DFT results

Compound & Space group & Theory & Calculated bandgap energy [eV] \\
\hline
Sc2SbAsO6 & R3m & hybrid DFT (HSE06) & 5.12 \\